First-principles data

Ni8GeSi7 (P-1), (010) surface, ending in Si over Ni, Ni, Si, Ni, Si and Ge
functional: r2SCAN
work function: 4.85 eV

ZnMgGeO4 (P4_122, no. 91)
functional: r2SCAN
largest longitudinal e: 0.00 C/m²
largest longitudinal d: 0.0 pC/N
largest shear d: 0.3 pC/N
size of hydrostatic d: 0.0 pC/N
largest longitudinal g: 0.0 mV m/N
largest thickness coupling k2: 0.0 %